DFT results

Formula  Symmetry  Method  Result
CuTlO  No. 119  r2SCAN+rVV10  unit cell volume (24 atoms) 437.0 Å³
Sc2CuTeO6  No. 8  r2SCAN+rVV10  unit cell volume (Z = 16) 1912 Å³; volume per atom 11.95 Å³
TiSiO4  No. 82  DFT-PBEsol  unit cell volume 247.2 Å³; number of formula units Z 2
Sr3Te2O9  No. 194  DFT-r2SCAN  unit cell volume 387.0 Å³; number of atoms in the cell 28